We ran PET-MAD-S 1.6 (machine-learned potential) on trigonal Mg-Pd-Al compound Mg3Pd4Al2 (space group P-3m1) and found that its conventional cell volume is 138.4 Å³ and its number of formula units Z is 1. We ran PET-OMat-S (machine-learned potential) on tetragonal V-Mn-Co-Pd compound V6Mn4CoPd (space group I4/mmm) and found that its cell volume is 297.5 Å³ and its number of formula units Z is 2. When GaAl2BN4 (space group Pc) is calculated with r2SCAN meta-GGA, the cell volume is 809.6 Å³, the number of formula units Z is 10 and the volume per atom is 10.12 Å³. We ran r2SCAN meta-GGA on monoclinic copper zinc aluminum selenide (CuZnAlSe3) (space group Cm) and found that its unit cell volume is 264.2 Å³ and its number of formula units Z is 2. We ran r2SCAN meta-GGA on orthorhombic Ca-Pt-Ag compound Ca2Pt2Ag (space group Immm) and found that its unit cell volume (Z = 2) is 215.7 Å³. We ran PET-OMat-S (machine-learned potential) on trigonal Ga4 N1 P2 Sb1 (space group P3m1) and found that its unit cell volume is 163.8 Å³ and its number of formula units Z is 1. We ran PET-OMAD-S (machine-learned potential) on monoclinic gallium scandium nitride (GaSc3N4) (space group C2/m) and found that its conventional cell volume is 171.8 Å³ and its number of formula units Z is 2. When NaTlO (space group Pnma) is calculated with r2SCAN meta-GGA, the cell volume V is 225.6 Å³, the number of formula units Z is 4 and the volume per atom is 18.80 Å³. We ran DFT (PBEsol) on monoclinic Al1 Ga1 O2 S2 Zn1 (space group C2) and found that its conventional cell volume is 227.2 Å³, its number of formula units Z is 2 and its volume per atom is 16.23 Å³. When antifluorite Na2Se is calculated with r2SCAN+D4, the cell volume is 309.6 Å³ and the number of formula units Z is 4. When filled skutterudite Co4GaSb12 is calculated with r2SCAN meta-GGA, the conventional cell volume is 754.1 Å³ and the number of formula units Z is 2. We ran MACE-MPA-0 (machine-learned potential) on orthorhombic Mg5 Se4 Te1 (space group Immm) and found that its conventional cell volume (20 atoms) is 439.5 Å³.